r²SCAN+rVV10 run on β-gallium sesquiselenide (Cc) finished: unit cell volume (20 atoms) = 492.4 Å³